Computed values

When SnP in Cmcm, orthorhombic is calculated with r2SCAN meta-GGA, the net moment is 0.00 μB per formula unit. When NiIBr in P63mc is calculated with r2SCAN+U+rVV10, the net moment is 0.00 μB per formula unit. We ran r2SCAN meta-GGA on Th2Zn17-type Sm₂Fe₁₅Al₂ (remark: 4f moments left out) and found that its net moment is 36.91 μB per formula unit. When Fe₄Sn₂B in I4/mcm, tetragonal is calculated with r2SCAN meta-GGA, the net moment is 10.2 μB per formula unit. When KLiSe in P4/nmm is calculated with r2SCAN meta-GGA, the net moment is 0.00 μB per formula unit. When As₂O₅ in P2₁/c, monoclinic is calculated with r2SCAN+rVV10, the net moment is 0.00 μB per formula unit. We ran HISS on FeRuCo16 in C2/m (remark: another spin order may be lower) and found that its net moment is 35.92 μB per formula unit. We ran r2SCAN meta-GGA on NaRuSb in P4/nmm, tetragonal and found that its net moment is 0.00 μB per formula unit. We ran r2SCAN meta-GGA on Ta9Os8AuSn3Sb6 in P31m and found that its net moment is 0.00 μB per formula unit. When Co₂BeGe in P-6m2, hexagonal is calculated with r2SCAN meta-GGA, the net moment is 0.00 μB per formula unit. When Tc₄Os₃Al in P-6m2, hexagonal is calculated with r2SCAN meta-GGA, the net moment is 0.00 μB per formula unit. We ran r2SCAN meta-GGA on Y₃Ni₃BiSb₂ in Imm2, orthorhombic and found that its net moment is 0.00 μB per formula unit. We ran r2SCAN meta-GGA on Li₄Pt₃Bi₃ in Imm2, orthorhombic and found that its net moment is 0.00 μB per formula unit. When HgZn₂SeS₂ in Cmc2₁, orthorhombic is calculated with r2SCAN+rVV10, the net moment is 0.00 μB per formula unit. When MgMoTeO₆ in P2₁2₁2, orthorhombic is calculated with r2SCAN+rVV10, the net moment is 0.00 μB per formula unit. When TaNb₂C₂ in R-3m, rhombohedral is calculated with r2SCAN meta-GGA, the net moment is 0.00 μB per formula unit. When Ta₂Cr in I4/mmm, tetragonal is calculated with r2SCAN meta-GGA, the net moment is 0.42 μB per formula unit. When BaPd₂Bi in Pnma, orthorhombic is calculated with r2SCAN meta-GGA, the net moment is 0.00 μB per formula unit. We ran r2SCAN meta-GGA on Rh₃Au in Pm-3m, cubic (remark: doubtful: two programs disagree under PBEsol; another spin order may be lower) and found that its net moment is 2.33 μB per formula unit. We ran r2SCAN+U on BiCoO(AsO₄) in P-1, triclinic and found that its net moment is 0.00 μB per formula unit. When GeSiS3 in P21/c is calculated with HSE06 hybrid DFT, the net moment is 0.00 μB per formula unit. We ran r2SCAN meta-GGA on La2FeCoSn2N2 in P-4m2 (remark: another spin order may be lower) and found that its net moment is 3.75 μB per formula unit. When Cs3NbTe4 in Pnma is calculated with r2SCAN+rVV10, the net moment is 0.00 μB per formula unit. When L10 NiPd in P4/mmm, tetragonal is calculated with r2SCAN+SOC, the net moment is 1.21 μB per formula unit.